{"formula": "SrAlSi", "sg": "P6̄m2", "xc": "DFT (r2SCAN)", "heat capacity per unit mass at 300 K [kJ/(kg K)]": 0.492, "electronic contribution to the heat capacity [J/(mol K)]": 0.9}
{"formula": "C40 NbSi2", "sg": "P6222", "xc": "DFT (r2SCAN)", "heat capacity per unit mass at 300 K [kJ/(kg K)]": 0.443, "electronic contribution to the heat capacity [J/(mol K)]": 0.6}